formula; theory; remark; n-type barrier height [eV]; p-type barrier height [eV]
ZnTe(001)–TiGe2 interface; r²SCAN with HSE06 band edges; "this method failed a lab check: a barrier's change between two contacts on one III–V crystal; this method failed a lab check: a barrier's change between two nitrides or other such compounds on Si or Ge"; 1.21; 0.75